Calculated properties

When tetragonal BaAg2BiAs (#129) is calculated with r²SCAN+rVV10, the reflectance (λ = 450 nm) is 45 %, the reflectance (λ = 550 nm) is 39 %, the reflectance (λ = 633 nm) is 35 % and the reflectance (λ = 650 nm) is 34 %.
We ran r²SCAN with HSE06 band edges on the point defect Vac_{Te} in tetragonal Bi2O2Te (bismuth oxytelluride) (#139) (at the defect's most favorable μ limit) (remark: further charges may be stable) and found that its formation energy at the VBM for charge state +2 is -0.07 eV, its formation energy at the VBM for charge state +1 is 0.23 eV and its formation energy at the VBM for charge state 0 is 0.52 eV.
When BaTa2As2O11 (R-3m) (+2.4% biaxial strain in the (11-20) plane) is calculated with DFT (r2SCAN), the strain-induced change in total energy is 7.951 meV/atom and the avg. in-plane stress (+ = tension) is 3.297 GPa.
When triclinic Rb2Li2GeO4 (#2) is calculated with DFT (r2SCAN), the Vzz at the Ge nucleus is -5.18 ×10²¹ V/m², the EFG asymmetry parameter η at the Ge site is 0.93, the magnitude of CQ(Ge) is 24.5 MHz and the highest Ge NQR frequency is 3.79 MHz.
We ran r²SCAN+U on Co4InO8 (Cm) and found that its effective hole mass parallel to b is 5.1 m_0, its hole effective mass at 17° from the c* axis is 5.2 m_0 and its hole effective mass at 17° from the a axis is 6.1 m_0.
When tetragonal Fe7Ga (#139) is calculated with DFT (r2SCAN), the calculated energy gap is 0.00 eV.
We ran DFT (r2SCAN) on PdAgAuSn2 (P4/nmm) and found that its mean ε2 over 800–2500 nm (interband only, no Drude term) is 59.
We ran DFT (r2SCAN) on hexagonal CaIr3Si2 (#191) and found that its interband part of Im ε(ω) at a photon energy of 0.5 eV is 22, its interband part of Im ε(ω) at a photon energy of 0.75 eV is 19, its interband part of Im ε(ω) at a photon energy of 1 eV is 31, its interband part of Im ε(ω) at a photon energy of 1.25 eV is 20, its interband part of Im ε(ω) at a photon energy of 1.5 eV is 13 and its interband part of Im ε(ω) at a photon energy of 2 eV is 9.8.
When the point defect As_{Ga} in CuPt-ordered Ga0.5Al0.5As (#160) is calculated with r²SCAN with HSE06 band edges, the (2+/+) thermodynamic transition level above the valence band edge is 0.52 eV, the (2+/+) thermodynamic transition level below the conduction band edge is 1.20 eV, the (+/0) thermodynamic transition level above the valence band edge is 0.94 eV and the (+/0) thermodynamic transition level below the conduction band edge is 0.78 eV.
We ran DFT (r2SCAN) on tetragonal CaWO4 (calcium wolframate) (#141) and found that its crystal density is 5.252 g/cc, its avg. NN distance rNN is 1.882 Å, its lattice parameter a is 7.391 Å, its c-axis length is 6.666 Å and its shortest W nearest-neighbor distance is 1.787 Å. In the lab, CaWO4 (scheelite, I41/a) shows a density of 6.1 g/cm³ (specific gravity).
We ran DFT (r2SCAN) on orthorhombic K2SrIn7 (#63) and found that its formation energy per atom is -0.38 eV/atom.
We ran DFT (r2SCAN) on hexagonal Ta7B2C6 (#194) and found that its mean atomic volume is 10.7 Å³ per atom.